DFT results

* Y₂TaP₃O (Immm): PBEsol formation energy -1.41 eV per atom
* chalcopyrite AgAlS2 (I-42d), no spin: r²SCAN+rVV10 formation energy -0.90 eV per atom
* Ti₂CuPdGa₂ (P6̄m2): SCAN formation energy -0.57 eV per atom
* Y₇Ge (C2/m): r2SCAN formation energy -0.26 eV per atom
* Al₄PSb₃ (R3m): PET-OMAD-S (machine-learned potential) formation energy -0.17 eV per atom
* SrMnO₄ (I4₁/a): r2SCAN formation energy -2.16 eV per atom
* AgAuAl₂O₄ (P6̄m2): r2SCAN formation energy -2.13 eV per atom
* WN2 (P6422): HSE06 formation energy -0.13 eV per atom
* celecoxib form III (C₁₇H₁₄F₃N₃O₂S): r²SCAN+rVV10 formation energy -0.27 eV per atom
* LaIr₄Ga₆ (P6̄m2): r2SCAN formation energy -0.62 eV per atom
* BeCrCm₃S₇ (P6₃): r2SCAN formation energy -1.81 eV per atom
* Sr₄CdTl₃ (I4/mmm): r2SCAN formation energy -0.48 eV per atom